NH4FeBr3 in P1 by r²SCAN+U+rVV10 -> electrons per atom (filled shells, Br 4p) 5.6, band centre from the valence band top (filled shells, Br 4p) -1.80 eV
Sr3In2Si4 in C2/m, #12 by r²SCAN -> electrons per atom (filled shells, In 5s) 1.1, band centre from the Fermi level (filled shells, In 5s) -6.35 eV, electrons per atom (filled shells, In 5p) 2.1, band centre from the Fermi level (filled shells, In 5p) -3.81 eV, electrons per atom (filled shells, Si 3p) 3.4, band centre from the Fermi level (filled shells, Si 3p) -2.51 eV
Y3Ni4 in Immm, #71 by r²SCAN -> electrons per atom (filled shells, Y 4d) 2.1, band centre from the Fermi level (filled shells, Y 4d) -2.24 eV, electrons per atom (filled shells, Ni 3d) 8.9, band centre from the Fermi level (filled shells, Ni 3d) -2.02 eV
Mn2Am3Sb3O14 in R-3m, #166 by r²SCAN+U -> electrons per atom (filled shells, Mn 3d) 5.1, band centre from the valence band top (filled shells, Mn 3d) -3.48 eV, electrons per atom (filled shells, Am 6d) 1.1, band centre from the valence band top (filled shells, Am 6d) -4.92 eV, electrons per atom (filled shells, Am 5f) 6.2, band centre from the valence band top (filled shells, Am 5f) -0.89 eV
CaLaCo4Si2 in P-6m2, #187 by r²SCAN -> electrons per atom (filled shells, Si 3p) 3.4, band centre from the Fermi level (filled shells, Si 3p) -3.62 eV
C30H22Br8Cd2N4O12 in P-1, #2 by r²SCAN+rVV10 -> electrons per atom (filled shells, C 2p) 2.6, band centre from the valence band top (filled shells, C 2p) -5.08 eV, electrons per atom (filled shells, O 2p) 4.8, band centre from the valence band top (filled shells, O 2p) -3.76 eV, electrons per atom (filled shells, Br 4p) 5.0, band centre from the valence band top (filled shells, Br 4p) -2.52 eV
wurtzite-stannite Ag2HgSnS4 by r²SCAN+rVV10 -> electrons per atom (filled shells, Sn 5p) 2.0, electrons per atom (filled shells, S 3p) 4.8, band centre from the valence band top (filled shells, S 3p) -3.14 eV
Sr2RhH7 in C2/c, #15 by r²SCAN -> electrons per atom (filled shells, Rh 4d) 8.3, band centre from the valence band top (filled shells, Rh 4d) -1.62 eV, electrons per atom (filled shells, H 1s) 1.4, band centre from the valence band top (filled shells, H 1s) -2.17 eV